First-principles data

When CuPtZn6 (space group #166) is calculated with r2SCAN meta-GGA (remark: elastically unstable), the C11 is 210 GPa, the C12 is 104 GPa, the C13 is 75.5 GPa, the C33 is 246 GPa, the C44 is 23.8 GPa and the C14 is -40.6 GPa.

When C6CuFeK2N6 (space group #12) is calculated with r2SCAN meta-GGA, the CBM effective mass is 20.00 m₀.

We ran r2SCAN meta-GGA on MnNiAs (space group Pnma) and found that its site-resolved magnetic moment (Mn) is 3.92 μB, its site-resolved magnetic moment (Ni) is 0.04 μB and its site-resolved magnetic moment (As) is -0.05 μB.

When Cu2GeSe3TeZn (space group #8) is calculated with AM05, the calculated E_gap is 0.00 eV.

We ran r2SCAN meta-GGA on AlGa2P3 (space group #8) (Cm-ordered, unlike-pair fraction 39%) and found that its heat of formation is -0.59 eV atom⁻¹.

We ran r2SCAN meta-GGA on Al4Nb2Sc (space group #139) and found that its principal component of the electric field gradient at the scandium site is 1.60 ×10²¹ V/m², its quadrupole asymmetry parameter for scandium is 0.00, its size of the Sc NMR quadrupolar coupling C_Q is 8.50 MHz, its Sc NQR frequency ν_NQR (highest line) is 1.82 MHz, its principal component of the electric field gradient at the niobium site is -8.46 ×10²¹ V/m² and its quadrupole asymmetry parameter for niobium is 0.00.

When TiFe3Co8Ge4 (space group Pm-3m) is calculated with r2SCAN meta-GGA, the volume per atom is 11.8 Å³ per atom.

We ran HSE06 hybrid DFT on C_O in AgVO3·H2O (space group #62) (4c lattice site at (0.12, 0.25, 0.95) in reduced coordinates) (remark: further charges may be stable) and found that its charge-state transition level (+/2+) referenced to the VBM is 1.33 eV, its charge-state transition level (+/2+) under the CBM is 2.00 eV, its charge-state transition level (-/+) referenced to the VBM is 1.94 eV, its charge-state transition level (-/+) under the CBM is 1.39 eV, its charge-state transition level (2-/-) referenced to the VBM is 2.62 eV and its charge-state transition level (2-/-) under the CBM is 0.72 eV.

We ran r2SCAN+U+rVV10 on AgBr6CrCs2 (space group #225) and found that its electron density-of-states effective mass is 0.71 m₀, its effective DOS N_c (T = 300 K) is 1.5e+19 per cm³, its separation between the lowest conduction band and the next one of the same spin is 0.52 eV, its effective mass of holes is 0.77 m₀, its DOS effective mass m*_DOS (holes) is 4.4 m₀ and its N_v at 300 K is 2.3e+20 per cm³.

When Cs2C3HO3N3·2H2O (space group #44) is calculated with r2SCAN meta-GGA, the CBM effective mass is 1.90 m₀.

When As4Ir3La2Zn (space group #115) is calculated with r2SCAN meta-GGA, the ε_2 at 3 eV excluding the intraband (Drude) term is 14 and the ε_2 at 5 eV excluding the intraband (Drude) term is 9.5.

We ran r2SCAN+U on MoO2Sn (space group #13) and found that its C11 is 270 GPa, its C12 is 97.8 GPa, its C13 is 98.5 GPa, its C22 is 155 GPa, its C23 is 84.6 GPa and its C33 is 177 GPa.

We ran r2SCAN+U+rVV10 on Cl14Mo3Ni2 (space group #2) and found that its shear modulus G is 7 GPa and its E-modulus is 18 GPa.

When V on W's site in WOF4 (space group I4) is calculated with r2SCAN+rVV10 with HSE06 band edges, the full width at half maximum of the emission band at 300 K for electron capture at charge 0 is 0.85 eV.

We ran HSE06 hybrid DFT on F on O's site next to a vacancy of Si in Si2N2O (space group Cmc21) (remark: F_O–v_Si(-3) may not be converged) and found that its magnetic moment (q = -3) is 0 μB.

When Fe2O7Pt2 (space group #227) is calculated with r2SCAN+U shifted to the HSE06 gap, the refractive index extrapolated to infinite wavelength is 2.66, the electronic part of the relative permittivity (ε_el) is 7.10, the index of refraction n for 589 nm light is 2.84, the direct absorption onset at α = 1 μm⁻¹ is 3.14 eV, the calculated optical absorption onset relative to E_g is 0.46 eV and the direct absorption onset at α = 10 μm⁻¹ is 3.41 eV.

When the 193Ir Mössbauer effect in Ir4La2NbSi3 (space group #115) is calculated with r2SCAN meta-GGA, the average Mössbauer isomer shift (IS) referenced to iridium metal is 0.75 mm/s.

When BOS (space group #1) is calculated with r2SCAN+rVV10, the distance to the convex hull is 86 meV/atom, the cohesive energy per atom is 5.57 eV atom⁻¹ and the ρ_calc is 2.22 g/cm^3.

We ran r2SCAN meta-GGA on the AlFeMnTa(111) surface (space group #216) (terminated by Ta over Fe) and found that its work function is 3.79 eV.

When La2PdSi (space group #38) is calculated with r2SCAN meta-GGA, the ε_2 at 3 eV excluding the intraband (Drude) term is 11 and the ε_2 at 5 eV excluding the intraband (Drude) term is 7.6.

We ran r2SCAN+rVV10 on the Ca2FSb(001) surface (space group #64) (terminated by a half-occupied layer of Ca over F, from the bulk band edges) and found that its surface electron affinity χ is 0.74 eV.

We ran HSE06+SOC on p-type conduction in Mg2N3Ta (space group #36) and found that its thermopower at 600 K for a doping level of 1e+18 cm⁻³ is 770 uV/K, its thermopower at 600 K for a doping level of 1e+19 cm⁻³ is 572 uV/K, its thermopower at 600 K for a doping level of 1e+20 cm⁻³ is 375 uV/K and its thermopower at 600 K for a doping level of 1e+21 cm⁻³ is 184 uV/K.

We ran HSE06+SOC on p-type conduction in sulvanite-type Cu3S4Ta and found that its (S²σ/τ)_max at T = 300 K is 16 ×10¹⁰ W/(m K² s), its (S²σ/τ)_max at T = 600 K is 41 ×10¹⁰ W/(m K² s) and its (S²σ/τ)_max at T = 900 K is 58 ×10¹⁰ W/(m K² s).

When AlAs is calculated with B3LYP, the modulus of elasticity in shear (isotropic) is 46.1 GPa, the E (polycrystalline average) is 113 GPa, the effective isotropic Poisson ratio is 0.227, the C11 is 112 GPa, the C12 is 47.3 GPa and the C13 is 47.3 GPa. Experimentally, AlAs (F-43m) has a shear modulus of 44 GPa, a Young's modulus of 116 GPa, a Poisson's ratio of 0.26 (zincblende), a C11 of 119.9 GPa (zincblende) and a C12 of 57.5 GPa (zincblende).